Ir15Os3W14 (P21/m)
functional: r2SCAN meta-GGA
volume of the unit cell: 945.3 Å³
number of atoms in the cell: 64

PbNd6O20P4 (P-1)
functional: HSE06 hybrid DFT
volume of the unit cell: 428.7 Å³
number of formula units Z: 1

Al3Pd2Ce (P6/mmm)
functional: r2SCAN meta-GGA
cell volume: 108.7 Å³
number of atoms in the cell: 6

Al3GaZr2 (R-3m)
functional: HSE06 hybrid DFT
volume of the unit cell (hexagonal axes): 312.1 Å³
number of atoms in the cell: 18

ScZr2In (I4/mmm)
functional: r2SCAN meta-GGA
cell volume: 180.2 Å³
number of atoms in the cell: 8

TiMoS4 (R3m)
functional: r2SCAN+D3(BJ)
unit cell volume (hexagonal axes): 330.0 Å³
number of atoms in the cell: 18
volume per atom: 18.33 Å³

ZrS5 (Cmcm)
functional: rev-vdW-DF2
volume of the conventional unit cell (24 atoms): 533.8 Å³

NiCo2RuSi8 (C2/m)
functional: r2SCAN meta-GGA
conventional cell volume: 316.0 Å³
number of formula units Z: 2

GaSrP (P4/nmm)
functional: MS-B86bl
unit cell volume (6 atoms): 168.6 Å³

PrNiSb2 (P4/nmm)
functional: r2SCAN meta-GGA
cell volume V: 191.8 Å³
number of atoms in the cell: 8

PtCuAl2 (P-6m2)
functional: GGA-PBEsol
conventional cell volume: 56.79 Å³
number of formula units Z: 1

NaMgBi (P4/nmm)
functional: GGA-PBE
volume of the conventional unit cell: 177.3 Å³
number of formula units Z: 2

C54 TiGe2 (Fddd)
functional: r2SCAN meta-GGA
cell volume V: 379.4 Å³
number of formula units Z: 8

YSI (Pmmn)
functional: HSE06+D3
cell volume V (Z = 2): 192.7 Å³
volume per atom: 32.11 Å³

InCr4 (I4/m)
functional: MACE-MPA-0 (machine-learned potential)
cell volume V (10 atoms): 136.6 Å³

HfAg3NaTe4 (P-43m)
functional: SevenNet-0 (machine-learned potential)
conventional cell volume (9 atoms): 299.4 Å³
volume per atom: 33.27 Å³